First-principles data

formula; space group; functional; remark; E_hull [meV per atom]; D_calc [g/cm^3]
Cs2HoTmSe4; P2/m; r²SCAN+rVV10; 4f levels left out; 1; 6.09